Compound, Space group, System, measured, Functional, Remark, Result
hcp Sc, -, -, -, r2SCAN meta-GGA, -, mean atoms-in-molecules (AIM) basin volume for Sc 23.2 Å^3
wurtzite GaN, P63mc, -, "a = 3.19, c = 5.189 Å (wurtzite, 298 K), density 6.1 g/cm³ (298 K)", HSE06 hybrid DFT, -, cell parameter a 3.185 angstrom; c-axis length 5.178 angstrom; density 6.114 g/cm³; ⟨dNN⟩ 1.945 angstrom; minimum first-shell distance around N 1.945 angstrom; maximum distance from N to its first-shell neighbors 1.953 angstrom
KNaSe, P4/nmm, -, -, DFT (PBEsol), -, isotropic shear modulus μ (Hill approximation) 12.31 GPa; aggregate Young's modulus Y (VRH) 31.16 GPa; elastic stiffness c11 41.81 GPa; elastic stiffness c12 6.37 GPa; elastic stiffness c13 16.48 GPa
C16H17N5O2, Cc, -, -, r2SCAN+rVV10 shifted to the HSE06 gap, -, long-wavelength index of refraction 1.81; electronic dielectric constant 3.26; refractive index at 589 nm 1.88; long-wavelength Δn 0.229; Δn at 589 nm 0.287; Abbe value 13
Zn4SeTe3, Cmmm, -, -, DFT (PBEsol), -, incompressibility 68 GPa
Sr₃Pt₂O₆, C2/c, "(001)-oriented surface, outermost layer Sr, subsurface O", -, r2SCAN meta-GGA, -, work function Φ 3.51 eV
Ag₅Al, Cm, -, -, r2SCAN meta-GGA, -, colour parameter L* 93; redness (a*) -2; colour coordinate b* 8; chroma in the CIE L*a*b* colour space 8
BaCaPd₂, R3̄m, -, -, r2SCAN meta-GGA, -, average Ba Bader charge 1.20 e; average Ca Bader charge 1.30 e; average Pd Bader charge -1.25 e
CsCdRuBr₆, C2, -, -, r2SCAN+rVV10, -, calculated direct gap Eg^dir 0.59 eV
Co₃PdNi₂, P6̄m2, "Co_Pd×, 54-atom simulation cell, with respect to the elemental phases", -, BEEF-vdW, doubtful: it includes the strain energy of another functional's geometry, formation energy E_f -0.75 eV
Ca2IrGa3, P63/mmc, -, -, r2SCAN meta-GGA, -, modulus of rigidity 57.7 GPa; Young's modulus of elasticity 141 GPa; Poisson ratio 0.22; density 7.07 g/cm³; bulk modulus under hydrostatic loading 82.5 GPa; universal elastic anisotropy (AU) 0.21
Cd₄Al₆PoO₁₂, I4̄3m, -, -, r2SCAN shifted to the HSE06 gap, -, direct optical absorption onset E_onset at 10 μm⁻¹ 3.97 eV; direct absorption coefficient at 589 nm 0.00 per μm; ideal solar cell efficiency for a 0.5 μm thick absorber with direct absorption only 1.9 %
BaZn₃ScGaO₇, P6₃mc, mobile holes (h⁺), -, r2SCAN + spin-orbit coupling, -, maximum PF/τ at 300 K 22 ×10¹⁰ W/(m K² s); maximum PF/τ at 600 K 38 ×10¹⁰ W/(m K² s); maximum PF/τ at 900 K 44 ×10¹⁰ W/(m K² s)
stannite Cu2ZnGeS4, I-42m, -, "band gap 2.25 eV (stannite, 300 K, direct)", r2SCANh, -, calculated band gap 1.54 eV
BaMgZn₂Al, I4̄m2, -, -, r2SCAN meta-GGA, "metallic, and in good metals electrons carry most of the heat", B/G 1.67; P-wave velocity VP 4.22 km s⁻¹; sound velocity vT (shear mode) 2.44 km s⁻¹; average sound velocity 2.71 km s⁻¹; Debye temperature 280 K; minimal lattice thermal conductivity (k_min) 0.61 W m⁻¹ K⁻¹
ZrGe₂O₆, C2/c, -, -, r2SCAN meta-GGA, -, B/G 1.85; P-wave velocity VP 5.84 km s⁻¹; sound velocity vT (shear mode) 3.27 km s⁻¹; average sound velocity 3.64 km s⁻¹; Debye temperature 448 K; minimal lattice thermal conductivity (k_min) 1.2 W m⁻¹ K⁻¹
BaSr₇Ge₁₆, Pm, -, -, HSE06 hybrid DFT, -, calculated Eg^dir 0.944 eV
Zr₂Sn₃S₅Se₅, P1, "Cl_S (site 1 of 5), 1 of 10 replaced", -, PET-MAD-S 1.6+D3(BJ) (machine-learned potential), -, substitution energy E_sub -1.04 eV
Sc₂Pd₂Zn, Immm, -, -, HISS, -, calculated band gap 0.00 eV
hexagonal PtSb(101̄0) deposited on cubic ZnS(100), -, -, -, r2SCAN+rVV10 with HSE06 band edges, this method failed a lab check: a barrier's change between two metals on one substrate, Ec − EF at the interface 1.87 eV; EF − Ev at the interface 1.53 eV
BaPr₂Sc₂O₇, P4₂/mnm, Zr_Pr, -, r2SCAN with HSE06 band edges, -, emission FWHM at 300 K for hole capture in charge state 0 0.68 eV
MoSi, Pnma, -, -, r2SCAN meta-GGA, "metallic, and in good metals electrons carry most of the heat", B/G 1.69; P-wave velocity VP 7.49 km s⁻¹; sound velocity vT (shear mode) 4.31 km s⁻¹; average sound velocity 4.79 km s⁻¹; Debye temperature 591 K; minimal lattice thermal conductivity (k_min) 1.5 W m⁻¹ K⁻¹
beta-InSe, P6₃/mmc, conduction electrons, -, r2SCAN + spin-orbit coupling, -, maximum PF/τ at 300 K 1.4 ×10¹⁰ W/(m K² s); maximum PF/τ at 600 K 3.8 ×10¹⁰ W/(m K² s)
schafarzikite-type MgSb₂O₄, -, "F_O, Wyck. 8h, x/a = 0.13, y/b = 0.4, z/c = 0", -, HSE06 hybrid DFT, -, donor level (0/+1) above Ev 3.09 eV; donor level (0/+1) below Ec 0.33 eV; acceptor level (-1/0) above Ev 3.34 eV; acceptor level (-1/0) below Ec 0.08 eV
Cr₄Co₃IrC₂, Cm, -, -, SevenNet-l3i5 (machine-learned potential), -, isotropic shear modulus μ (Hill approximation) 65.66 GPa; aggregate Young's modulus Y (VRH) 179.6 GPa; highest phonon frequency at q = 0 for the cell used in the calculation 718.7 cm-1; energy relative to the composition-weighted average of Cr₂Ir₂C and Cr₂Co₂C in their R3̄m forms -1.874 meV atom⁻¹; Poisson's ratio νH in the Hill approximation 0.368; longitudinal sound velocity vl (polycrystalline) 5.769 km s⁻¹
CoWP glass (atomic ratio Co:W:P = 68:13:19), -, -, -, r2SCAN meta-GGA, a learned potential made the glass, "cv (harmonic, 500 K) 0.343 J g⁻¹ K⁻¹; cv (harmonic, 600 K) 0.347 J g⁻¹ K⁻¹"
Y₆IrI₁₀, P1̄, "(011)-oriented surface, outermost layer I, subsurface I (out of YI), I, Y (out of YI), Y and Y, from the bulk band edges", -, HSE06 hybrid DFT, -, E_vac − E_CBM 3.72 eV
MoB3, R-3m, -, -, r2SCAN meta-GGA, -, electron-phonon coupling strength 0.24; partial λ of the lowest three phonon branches relative to λ_tot 18 %; Tc 0.00 K; Tc^aniso 0.00 K; γ (with electron-phonon mass enhancement) 1.3 mJ/(K² mol of formula units); total density of states at EF (spin up + spin down) 0.11 per eV per atom
Ba₃Fe₂TiO₉, P6₃mc, at a temperature of 300 K, -, r2SCAN+U, -, phonon frequency below which 50% of the heat is carried 59 cm-1; phonon frequency below which 90% of the heat is carried 229 cm-1
Mo2NbIr, P42/mmc, -, -, r2SCAN+SOC, -, E_f -0.22 eV atom⁻¹
Ba₂Pd₄In₃Bi, P4̄m2, -, -, r2SCAN meta-GGA, -, magnitude of CQ(Bi) 318 MHz; Bi NQR frequency ν_NQR (highest line) 53.0 MHz
RhNbO₄, P2/c, "(010)-oriented surface, d_slab = 5.7 Å", -, r2SCAN+D3(BJ), -, surface energy γ 1.75 J m-2